DFT results

Calculations on B1 BaTe ((001) plane strained biaxially by -2%) with MACE-MPA-0 (machine-learned potential) yield a ΔE vs. the undeformed cell of 9.485 meV atom⁻¹ and a direction-averaged in-plane stress σ_ip (positive for tension) of -1.798 GPa.
With LDA, we obtain for antifluorite Na2S (space group Fm-3m, no. 225) ((001) biaxial strain, ε_∥ = +2%, ε_⊥ = 0) a ΔE vs. the undeformed cell of 4.344 meV atom⁻¹ and a direction-averaged in-plane stress σ_ip (positive for tension) of 1.522 GPa.
With revPBE+D3, we obtain for InGaN2 (space group R3m, no. 160) ((0001) plane strained biaxially by +0.75%) a ΔE vs. the undeformed cell of 1.299 meV atom⁻¹ and a direction-averaged in-plane stress σ_ip (positive for tension) of 1.992 GPa.
With BLYP, we obtain for ScInGaN3 (space group P3m1, no. 156) ((0001) biaxial strain, ε_∥ = +2.25%, ε_⊥ = 0) a ΔE vs. the undeformed cell of 14.98 meV atom⁻¹ and a direction-averaged in-plane stress σ_ip (positive for tension) of 8.346 GPa.
Calculations on rhombohedral BaTiO3 (under uniaxial strain of +3% in the [0001] direction, other dimensions fixed) with PBE yield a ΔE vs. the undeformed cell of 6.782 meV atom⁻¹ and a stress along the uniaxial loading direction (positive for tension) of 5.100 GPa.
Calculations on CuAu-ordered Ga2PAs (space group P-4m2) (-3% biaxial strain in the (001) plane, other dimensions held) with LDA yield a ΔE vs. the undeformed cell of 23.32 meV atom⁻¹ and a direction-averaged in-plane stress σ_ip (positive for tension) of -6.302 GPa.
With LDA, we obtain for AlBP2 (space group P3m1, no. 156) (uniaxial [1-100] strain of -1.5%) a ΔE vs. the undeformed cell of 2.174 meV atom⁻¹ and a stress along the uniaxial loading direction (positive for tension) of -3.044 GPa.
With LAK, we obtain for antifluorite Na2O (uniaxial [001] strain of -3%) a ΔE vs. the undeformed cell of 3.711 meV atom⁻¹ and a stress along the uniaxial loading direction (positive for tension) of -2.821 GPa.
With r²SCAN, we obtain for K2PdBr4 (space group P4/mmm, no. 123) (under uniaxial strain of +3% in the [001] direction, other dimensions fixed) a ΔE vs. the undeformed cell of 1.770 meV atom⁻¹ and a stress along the uniaxial loading direction (positive for tension) of 0.604 GPa.
Calculations on C (space group R-3m, no. 166) ((0001) biaxial strain, ε_∥ = -3%, ε_⊥ = 0) with GFN1-xTB (tight binding) yield a ΔE vs. the undeformed cell of 78.86 meV atom⁻¹ and a direction-averaged in-plane stress σ_ip (positive for tension) of -51.98 GPa.
With PET-OMat-S (machine-learned potential), we obtain for c-BN (uniaxial [110] strain of +1.5%) a ΔE vs. the undeformed cell of 3.094 meV atom⁻¹ and a stress along the uniaxial loading direction (positive for tension) of 11.55 GPa.
With PET-OMAD-S+D3(BJ) (machine-learned potential), we obtain for SrGaGeH (space group P3m1, no. 156) ((0001) plane strained biaxially by +1.5%) a ΔE vs. the undeformed cell of 3.522 meV atom⁻¹ and a direction-averaged in-plane stress σ_ip (positive for tension) of 2.089 GPa.